formula; symmetry; functional; result
magnesium metasilicate ilmenite; -; r²SCAN; "unit cell volume (hexagonal axes) 262.8 Å³; number of atoms in the cell 30"
RbNaZn3O4; Cm; r²SCAN; "cell volume V 246.4 Å³; number of atoms in the cell 18; volume per atom 13.69 Å³"
Co9P; P4/m; r²SCAN; "unit-cell volume 108.0 Å³; number of atoms in the cell 10"
Hf4Fe4Ir2Rh2AlIn3; Fmm2; HSE06; "volume of the unit cell 992.8 Å³; number of formula units Z 4"
B2 ScRu; Pm-3m; r²SCAN; "unit-cell volume 32.56 Å³; number of atoms in the cell 2"
NaLi7O4; P-43m; PBE; "conventional cell volume 109.4 Å³; number of atoms in the cell 12; volume per atom 9.114 Å³"
SrLa2Se3; P-3m1; r2SCAN+SOC; volume of the conventional unit cell (6 atoms) 175.2 Å³
Lu3RhO6; P21/c; r2SCAN+rVV10; "cell volume 240.0 Å³; number of formula units Z 2"